First-principles data

Ag5Pd6Mg (C2/m), neutral Ag vacancy (VAg) (site 1 of 3), 36-site supercell by EV93 => DOS within ~0.4 eV of E_F 0.479 states/eV per atom
Y2ScZn6Al6 (Fmmm), +2.4% uniaxial strain along [001], other dimensions held by r²SCAN+rVV10 => DOS within ~0.4 eV of E_F 0.271 states/eV per atom, E_strain 5.202 meV per atom, uniaxial stress (+ tensile, − compressive) 3.670 GPa
Nb3TaN4 (Cm) by GGA-PBEsol => DOS within ~0.4 eV of E_F 0.209 states/eV per atom, energy per atom referenced to the Pmm2 atomic arrangement -0.274 meV per atom
Al2InY5 (Fmmm) by r2SCAN meta-GGA => DOS within ~0.4 eV of E_F 0.912 states/eV per atom
SnIr2Ba2Si (P4mm), neutral Ba vacancy (VBa) (next to 4 Ir and 4 Sn), 24-site supercell by vdW-DF-C09 => DOS within ~0.4 eV of E_F 0.528 states/eV per atom
Co6Hf3B3Si2Ge (Fmm2), biaxial ε_∥ = -2.25%, (001) plane by r²SCAN+rVV10+SOC => DOS within ~0.4 eV of E_F 0.442 states/eV per atom, E_strain 15.91 meV per atom, mean in-plane stress σ_∥ (positive = tensile) -10.04 GPa
Au3YAs2 (C2/m) by r2SCAN meta-GGA => DOS within ~0.4 eV of E_F 0.184 states/eV per atom
Lu6O3N2 (C2/m) by r²SCAN+SOC => DOS within ~0.4 eV of E_F 0.328 states/eV per atom
GaRh3La2Si4 (P-4m2) by GGA-PBEsol => DOS within ~0.4 eV of E_F 0.566 states/eV per atom
ZnCaSi (Cmcm) by r²SCAN+D4 => DOS within ~0.4 eV of E_F 0.239 states/eV per atom
MAX-phase niobium gallium carbide by r2SCAN meta-GGA => DOS within ~0.4 eV of E_F 0.389 states/eV per atom
Rh6LuY2Ca3 (Cmmm) by HSE06 hybrid DFT => DOS within ~0.4 eV of E_F 0.280 states/eV per atom, highest Γ-point phonon frequency of the simulation cell 246.8 cm-1, formation energy referenced to the P4/mmm phases of CaYRh2 and CaLuRh2 1.008 meV per atom
PdPtRhCr (P4mm), biaxial ε_∥ = -1.5%, (100) plane by r2SCAN meta-GGA => DOS within ~0.4 eV of E_F 0.814 states/eV per atom, largest single-site spin moment (m_max) 2.719 μB, E_strain 9.113 meV per atom, mean in-plane stress σ_∥ (positive = tensile) -6.902 GPa
tungsten mononitride (Cmcm) by vdW-DF-cx => DOS within ~0.4 eV of E_F 0.334 states/eV per atom
TaNb2 (Fd-3m) by r2SCAN meta-GGA => DOS within ~0.4 eV of E_F 0.881 states/eV per atom, highest Γ-point phonon frequency of the simulation cell 351.9 cm-1
Cu8SnSi (P4/m) by optPBE-vdW (remark: doubtful) => DOS within ~0.4 eV of E_F 0.271 states/eV per atom
Ni15CoFe4 (P4/mmm) by vdW-DF2 => DOS within ~0.4 eV of E_F 1.071 states/eV per atom, spin polarization around the Fermi energy -64.48 %, largest single-site spin moment (m_max) 2.769 μB
In3AuMg12 (P4/mmm), neutral In vacancy (VIn) (site 2 of 2), 32-site supercell by r²SCAN+SOC => DOS within ~0.4 eV of E_F 0.393 states/eV per atom
InAlHf6P2 (Amm2) by r²SCAN+SOC => DOS within ~0.4 eV of E_F 0.605 states/eV per atom
Ni4PtLa2Sb3 (C222), As substituting for Sb (AsSb) (5-fold site), 1/9 substitution by r²SCAN+rVV10 => DOS within ~0.4 eV of E_F 0.667 states/eV per atom
AuPdPt2Sr8 (P-1) by HSE06 hybrid DFT => DOS within ~0.4 eV of E_F 0.508 states/eV per atom, highest Γ-point phonon frequency of the simulation cell 123.0 cm-1, formation energy referenced to the C2/m phases of Sr4PtPd and Sr4PtAu -0.011 meV per atom
GaNiPdPt (Pmmm) by HSE06 hybrid DFT => DOS within ~0.4 eV of E_F 0.220 states/eV per atom, spin polarization around the Fermi energy -21.03 %, largest single-site spin moment (m_max) 0.938 μB
NbMo3Al4 (I4mm) by TM => DOS within ~0.4 eV of E_F 0.657 states/eV per atom, formation energy referenced to the P4/nmm phases of MoAl and NbAl 10.53 meV per atom
SnCu2Te3 (Cm) by GGA-PBEsol => DOS within ~0.4 eV of E_F 0.238 states/eV per atom
Al3Ir2 (P-3m1) by HSE06 hybrid DFT => DOS within ~0.4 eV of E_F 0.416 states/eV per atom
Cu2AlB2 (Cmmm) by r2SCAN meta-GGA => DOS within ~0.4 eV of E_F 0.282 states/eV per atom
Ga2Pd5Ba (Immm) by SOGGA => DOS within ~0.4 eV of E_F 0.321 states/eV per atom
HgMg3Se4 (Pm-3m) by WC => DOS within ~0.4 eV of E_F 0.116 states/eV per atom
Nb2Lu2O7 (Fd-3m) by GGA-PBEsol => DOS within ~0.4 eV of E_F 0.425 states/eV per atom
Al5BN3As3 (P3m1), P substituting for N (PN) (site 1 of 3), 1/12 substitution by GGA-PBEsol => DOS within ~0.4 eV of E_F 0.130 states/eV per atom
Zn4Ag3CuLi (Imm2) by GGA-PBEsol => DOS within ~0.4 eV of E_F 0.268 states/eV per atom, formation energy referenced to the I4/mmm phases of LiAg4Zn4 and LiCu4Zn4 17.39 meV per atom
Zr3IrGa5 (P31m), neutral Ga vacancy (12-fold site), 27-atom cell by GGA-PBEsol => DOS within ~0.4 eV of E_F 0.418 states/eV per atom